Computed values

crystal  symmetry  functional  plasmonic FOM (−Re ε/Im ε) at 555 nm  optical reflectance for 555 nm light [%]  visible light transmittance of a film 10 nm thick [%]  polarization contrast in reflectance at 555 nm [points]
GeLi  I4_1/a  r²SCAN  0.00  50  20  7